Within r²SCAN+rVV10, monoclinic Na₂CeGeSe₄ (#10) is found to have a V_zz at the Ge nucleus of 1.50 ×10²¹ V/m², a Ge quadrupolar asymmetry parameter η_Q of 0.17, an unsigned quadrupole coupling constant (QCC) of Ge of 7.10 MHz and a highest zero-field quadrupole resonance frequency of the Ge nuclei of 1.18 MHz.
monoclinic MnPt₅ intermetallic (#12) was studied in r²SCAN, where its V_zz at the Mn nucleus equals 2.63 ×10²¹ V/m², its Mn quadrupolar asymmetry parameter η_Q equals 0.88, its unsigned quadrupole coupling constant (QCC) of Mn equals 21.0 MHz and its highest zero-field quadrupole resonance frequency of the Mn nuclei equals 5.67 MHz.
tetragonal GdOBr (gadolinium oxybromide) (#129) was studied in r²SCAN+rVV10, where its V_zz at the Gd nucleus equals 14.7 ×10²¹ V/m², its Gd quadrupolar asymmetry parameter η_Q equals 0.00, its unsigned quadrupole coupling constant (QCC) of Gd equals 453 MHz, its highest zero-field quadrupole resonance frequency of the Gd nuclei equals 226 MHz, its V_zz at the O nucleus equals 0.74 ×10²¹ V/m² and its O quadrupolar asymmetry parameter η_Q equals 0.00.
tetragonal zirconium ruthenium iridium silicide (Zr₂RuIr₃Si₄) (#115) was studied in r²SCAN, where its V_zz at the Zr nucleus equals 2.76 ×10²¹ V/m², its Zr quadrupolar asymmetry parameter η_Q equals 0.15, its unsigned quadrupole coupling constant (QCC) of Zr equals 11.7 MHz, its highest zero-field quadrupole resonance frequency of the Zr nuclei equals 3.50 MHz, its V_zz at the Ru nucleus equals 7.32 ×10²¹ V/m² and its Ru quadrupolar asymmetry parameter η_Q equals 0.00.
Within r²SCAN, orthorhombic MgPt₂Zn₅ intermetallic (#71) is found to have a V_zz at the Mg nucleus of 3.98 ×10²¹ V/m², a Mg quadrupolar asymmetry parameter η_Q of 0.49, an unsigned quadrupole coupling constant (QCC) of Mg of 19.1 MHz and a highest zero-field quadrupole resonance frequency of the Mg nuclei of 5.50 MHz.
hexagonal titanium cobalt phosphide (TiCo₆P₄) (#187) was studied in r²SCAN, where its V_zz at the Ti nucleus equals -1.56 ×10²¹ V/m², its Ti quadrupolar asymmetry parameter η_Q equals 0.00, its unsigned quadrupole coupling constant (QCC) of Ti equals 9.34 MHz and its highest zero-field quadrupole resonance frequency of the Ti nuclei equals 2.00 MHz.
La4Au3O4Cl (Amm2) was studied in r²SCAN, where its V_zz at the Cl nucleus equals -0.40 ×10²¹ V/m², its Cl quadrupolar asymmetry parameter η_Q equals 0.19, its unsigned quadrupole coupling constant (QCC) of Cl equals 0.799 MHz and its highest zero-field quadrupole resonance frequency of the Cl nuclei equals 0.402 MHz.
Within r²SCAN, L12 Cu₃Al is found to have a V_zz at the Cu nucleus of -2.47 ×10²¹ V/m², a Cu quadrupolar asymmetry parameter η_Q of 0.00, an unsigned quadrupole coupling constant (QCC) of Cu of 13.2 MHz, a highest zero-field quadrupole resonance frequency of the Cu nuclei of 6.58 MHz and a V_zz at the Al nucleus of 0.00 ×10²¹ V/m².